r²SCAN run on Y5SeS5 in No. 12 finished: electrons per atom (filled shells, Y 4d) = 2.0, electrons per atom (filled shells, Se 4p) = 4.5, band centre from the Fermi level (filled shells, Se 4p) = -5.41 eV, electrons per atom (filled shells, S 3p) = 4.7, band centre from the Fermi level (filled shells, S 3p) = -4.69 eV